Calculated properties

cubic trilithium antimonide
functional: r2SCAN
energy above the convex hull: 10 meV atom⁻¹
E_coh per atom: 2.55 eV atom⁻¹
density: 3.38 g/cm3
energy of formation including the spin-orbit interaction: -0.731 eV atom⁻¹
experiment: density 3.34 g/cm³ (β, BiF3 type, X-ray density)

Cu2In2SeS3 (C2)
functional: r2SCAN
energy above the convex hull: 3 meV atom⁻¹
E_coh per atom: 3.61 eV atom⁻¹
density: 5.02 g/cm3

LiScZrS4 (Imma)
functional: r2SCAN
energy above the convex hull: 0.0 meV atom⁻¹
E_coh per atom: 5.23 eV atom⁻¹
density: 3.00 g/cm3

Rb4RuO5 (C2)
functional: r2SCAN
energy above the convex hull: 21 meV atom⁻¹
E_coh per atom: 3.79 eV atom⁻¹
density: 4.26 g/cm3

FrCuS (Cmcm)
functional: r2SCAN+rVV10
energy above the convex hull: 0.0 meV atom⁻¹
density: 5.19 g/cm3
energy of formation including the spin-orbit interaction: -0.851 eV atom⁻¹

BaAgIrF6 (P312)
functional: r2SCAN
energy above the convex hull: 99 meV atom⁻¹
E_coh per atom: 4.26 eV atom⁻¹
density: 5.73 g/cm3
energy of formation including the spin-orbit interaction: -2.349 eV atom⁻¹

CsLiNpBr5 (C2/c)
functional: r2SCAN+U
energy above the convex hull: 37 meV atom⁻¹
density: 4.10 g/cm3

KCaRhCl6 (P-31c)
functional: r2SCAN+rVV10
energy above the convex hull: 45 meV atom⁻¹
E_coh per atom: 3.71 eV atom⁻¹
density: 2.64 g/cm3

TiP4O12 (C2/c)
functional: r2SCAN
energy above the convex hull: 39 meV atom⁻¹
E_coh per atom: 5.49 eV atom⁻¹
density: 2.82 g/cm3

dicesium tetrabromocuprate (Pnma)
functional: r2SCAN+U+rVV10
energy above the convex hull: 5 meV atom⁻¹
density: 4.26 g/cm3

Ce2Br5Cl (Pm)
functional: r2SCAN+U
energy above the convex hull: 4 meV atom⁻¹
density: 4.87 g/cm3

K3Ca2PaS6 (C2/m)
functional: r2SCAN+rVV10
energy above the convex hull: 0.0 meV atom⁻¹
E_coh per atom: 4.73 eV atom⁻¹
density: 3.29 g/cm3
energy of formation including the spin-orbit interaction: -2.028 eV atom⁻¹